Computed values

* Pd2Si on In2AsP(001): r2SCAN with HSE06 band edges (remark: this method failed a lab check: a barrier's change between two contacts on one III–V crystal; this method failed a lab check: a barrier's change between two nitrides or other such compounds on Si or Ge) Schottky barrier height for electrons -0.0318 eV, Schottky barrier height for holes 0.783 eV
* monoclinic AgSbH2Cl8 (C2/m): r2SCAN+rVV10 nearest-neighbour H–Cl distance 1.30 Å, nearest-neighbour Sb–Cl distance 2.38 Å, nearest-neighbour Ag–Cl distance 2.70 Å
* MnRhGe (Ima2): r²SCAN ħω_p (intraband, unscreened) 2.59 eV, lowest bare plasma energy over all polarisations 2.12 eV, lowest volume plasmon energy Ep 19.52 eV, solar absorptance αs (opaque) 47 %, visible light transmission (VLT) through a 10 nm film 25 %, bandwidth of hyperbolic dispersion 0.00 eV
* orthorhombic germanium diselenide (Fdd2): r2SCAN+rVV10 calculated min. direct gap 1.93 eV [measured: GeSe2 (P21/c): band gap 2.5 eV (crystalline)]
* TlMnScF6 (P312): r2SCAN+U shifted to the HSE06 gap static index of refraction (electronic only) 1.54, high-frequency dielectric constant 2.37, optical constant n at 589 nm 1.56, birefringence in the long-wavelength limit 0.010, Δn(589 nm) 0.010, Vd 48
* hexagonal CaBSi (P-6m2): HISS average DOS within approximately ±0.2 eV of the Fermi level 0.250 states/eV per atom, mean Fermi velocity ⟨vF⟩ 7.547 10⁵ m/s
* tetragonal palladium dioxide(210) surface (P42/mnm): r²SCAN γ_surf 1.23 J/m^2
* tetragonal Ni5AlSe2 (I4/mmm): r2SCAN+rVV10 (remark: metallic, and in good metals electrons carry most of the heat) bulk modulus divided by modulus of rigidity 1.50, longitudinal sound velocity 4.02 km/s, transverse sound velocity 2.39 km/s, average sound velocity 2.65 km/s, T_Debye 324 K, minimum lattice contribution to the thermal conductivity 0.83 W/(m·K)
* rhombohedral silver orthophosphate (R3c): r²SCAN single-crystal elastic constant C11 105 GPa, single-crystal elastic constant C12 82.1 GPa, single-crystal elastic constant C13 72.0 GPa, single-crystal elastic constant C33 89.1 GPa, single-crystal elastic constant C44 15.6 GPa, single-crystal elastic constant C14 5.3 GPa
* orthorhombic RbAgPaSe3 (Cmcm): r2SCAN+rVV10 largest on-site spin moment (sphere-integrated) 1.00 μ_B
* orthorhombic (NH4)2Cd3(SO4)3(OH)2·2H2O (Cmc21): HSE calculated VBM–CBM gap 5.43 eV
* alpha-stannous fluoride(10-1) surface, F-terminated, with Sn beneath, from the bulk band edges: HSE surface electron affinity χ 1.87 eV